{"formula": "triclinic ordered In0.8Ga0.2P0.4As0.6", "sg": "P1", "case": "N-on-P substitution (next to 1 Ga and 3 In), 1/6 substitution", "xc": "mBEEF", "remark": "doubtful: it includes the strain energy of another functional's geometry", "substitution energy [eV]": 1.34}
{"formula": "MgBi2O6", "sg": "P42/mnm", "case": "Mo substituting for Mg, 1 in 4", "xc": "PET-OMAD-S (machine-learned potential)", "substitution energy [eV]": -0.99}
{"formula": "triclinic C6 Nb2 Ta1 V3", "sg": "P-1", "case": "W-on-Nb substitution, 1/4 substitution", "xc": "PET-OMAD-S (machine-learned potential)", "substitution energy [eV]": 1.33}
{"formula": "tetragonal Al1 Cu1 Ni1 Zn1", "sg": "P4mm", "case": "Pb-on-Al substitution, 1/8 substitution", "xc": "DFT (PBEsol)", "substitution energy [eV]": 2.66}
{"formula": "orthorhombic As4 Au3 Ba2 Cu1", "sg": "C222", "case": "Li-on-Au substitution (5-fold site), 1/9 substitution", "xc": "r2SCAN+SOC", "remark": "doubtful: it includes the strain energy of another functional's geometry", "substitution energy [eV]": -0.55}
{"formula": "Nb5Te4", "sg": "I4/m", "case": "Zn substituting for Nb (12-fold site), 1 in 25", "xc": "DFT-LDA", "remark": "doubtful: it includes the strain energy of another functional's geometry", "substitution energy [eV]": 2.76}
{"formula": "hexagonal Au6 Pd1 Sn1", "sg": "P-6m2", "case": "Pb-on-Sn substitution, 1/6 substitution", "xc": "DFT (PBEsol)", "substitution energy [eV]": 0.66}
{"formula": "YHfGe", "sg": "P4/nmm", "case": "Ti substituting for Hf, 1 in 8", "xc": "SevenNet-0 (machine-learned potential)", "substitution energy [eV]": -0.10}
{"formula": "tetragonal Pb1 Te3", "sg": "P4/nmm", "case": "Al-on-Pb substitution, 1/8 substitution", "xc": "r2SCAN-L", "remark": "doubtful: it includes the strain energy of another functional's geometry", "substitution energy [eV]": 0.14}
{"formula": "nickel dioxide (NiO2)", "case": "F-on-O substitution in a sheet, 1/24 substitution", "xc": "DFT (r2SCAN)", "substitution energy [eV]": -0.86}
{"formula": "Ta2W4Mo", "sg": "R-3m", "case": "Nb substituting for W (next to 3 Mo, 4 Ta and 7 W), 1 in 16", "xc": "r2SCAN+rVV10", "remark": "doubtful: it includes the strain energy of another functional's geometry", "substitution energy [eV]": 0.13}
{"formula": "tetragonal Pt9 Sn1 Zn2", "sg": "P4/mmm", "case": "Ni-on-Pt substitution (site 1 of 4), 1/18 substitution", "xc": "MACE-MPA-0 (machine-learned potential)", "substitution energy [eV]": 0.14}
{"formula": "Ti3AlC2", "sg": "P63/mmc", "case": "Sb substituting for Al, 1 in 8", "xc": "DFT (r2SCAN)", "substitution energy [eV]": -0.61}
{"formula": "trigonal Cd3 Mg3 S2 Se4", "sg": "P3m1", "case": "As-on-S substitution (next to 4 Mg), 1/8 substitution", "xc": "LAK", "remark": "doubtful: it includes the strain energy of another functional's geometry", "substitution energy [eV]": 3.33}
{"formula": "Cd3Hg2Te5", "sg": "Cm", "case": "P substituting for Te (site 2 of 5), 1 in 15", "xc": "AM05", "remark": "doubtful: it includes the strain energy of another functional's geometry", "substitution energy [eV]": 0.99}
{"formula": "tetragonal ordered InP0.25As0.5Sb0.25", "sg": "P-4m2", "case": "Ge-on-P substitution, 1/4 substitution", "xc": "DFT (PBEsol)", "substitution energy [eV]": 1.01}
{"formula": "trigonal ordered Ga0.5Al0.5Te0.375Se0.625", "sg": "P3m1", "case": "Cl-on-Se substitution (site 2 of 5), 1/20 substitution", "xc": "r2SCAN+D3(BJ)", "remark": "doubtful", "substitution energy [eV]": 0.75}
{"formula": "monoclinic Al2 As3 In1", "sg": "Cc", "case": "Pb-on-In substitution, 1/8 substitution", "xc": "WC", "remark": "doubtful: it includes the strain energy of another functional's geometry", "substitution energy [eV]": 1.27}
{"formula": "rhombohedral ordered Mg0.2Zn0.8O", "sg": "R3m", "case": "N-on-O substitution (site 2 of 5), 1/20 substitution", "xc": "hybrid DFT (HSE06)", "remark": "doubtful: it includes the strain energy of another functional's geometry", "substitution energy [eV]": 5.44}
{"formula": "NbPt2", "sg": "Immm", "case": "Na substituting for Nb, 1 in 9", "xc": "BEEF-vdW", "remark": "doubtful: it includes the strain energy of another functional's geometry", "substitution energy [eV]": 2.86}
{"formula": "orthorhombic C1 Ge3 Si4", "sg": "Pmm2", "case": "Sn-on-C substitution, 1/4 substitution", "xc": "r2SCAN+D3(BJ)", "remark": "doubtful: it includes the strain energy of another functional's geometry", "substitution energy [eV]": -0.46}
{"formula": "orthorhombic Cs1 Se3 Y1 Zn1", "sg": "Cmcm", "case": "Sb-on-Se substitution (4-fold site), 1/18 substitution", "xc": "r2SCAN+D3(BJ)-ATM", "remark": "doubtful: it includes the strain energy of another functional's geometry", "substitution energy [eV]": 3.21}
{"formula": "chalcopyrite zinc germanium arsenide", "case": "Ni-on-Ge substitution, 1/8 substitution", "xc": "r2SCAN+rVV10", "remark": "doubtful", "substitution energy [eV]": 1.24}
{"formula": "Zr2WGe2", "sg": "P4/mbm", "case": "Hf substituting for Zr, 1 in 12", "xc": "DFT (r2SCAN)", "substitution energy [eV]": 0.21}
{"formula": "tetragonal calcium scandate (CaSc2O4)", "sg": "I4_1/amd", "case": "S-on-O substitution, 1/16 substitution", "xc": "hybrid DFT (HSE06)", "substitution energy [eV]": 3.24}
{"formula": "cubic Al1 Co1 Mn2", "sg": "F-43m", "case": "Zn-on-Mn substitution (next to 4 Co and 4 Mn), 1/16 substitution", "xc": "MACE-MPA-0 (machine-learned potential)", "substitution energy [eV]": 0.38}
{"formula": "rhombohedral Mn1 S6 Sc3", "sg": "R3", "case": "Y-on-Sc substitution (site 1 of 3), 1/9 substitution", "xc": "hybrid DFT (HSE06)", "remark": "doubtful: it includes the strain energy of another functional's geometry", "substitution energy [eV]": -0.34}
{"formula": "Pd2Au7", "sg": "P-31m", "case": "Ag substituting for Au (next to 6 Au and 6 Pd), 1 in 21", "xc": "hybrid DFT (HSE06)", "substitution energy [eV]": -0.05}
{"formula": "orthorhombic Cu3 O5 Sr2", "sg": "Cmmm", "case": "N-on-O substitution (site 2 of 3), 1/20 substitution", "xc": "DFT-LDA", "remark": "doubtful: it includes the strain energy of another functional's geometry", "substitution energy [eV]": 3.48}
{"formula": "cubic palladium diselenide", "case": "Ca-on-Pd substitution, 1/16 substitution", "xc": "hybrid DFT (HSE06)", "remark": "doubtful: it includes the strain energy of another functional's geometry", "substitution energy [eV]": -2.55}
{"formula": "Cr2B", "sg": "I4/mcm", "case": "Ti substituting for Cr, 1 in 16", "xc": "hybrid DFT (HSE06)", "substitution energy [eV]": -1.23}
{"formula": "orthorhombic Cs1 Cu1 Se3 Zr1", "sg": "Cmcm", "case": "S-on-Se substitution (6-fold site), 1/18 substitution", "xc": "r2SCAN+rVV10", "remark": "doubtful: it includes the strain energy of another functional's geometry", "substitution energy [eV]": -0.41}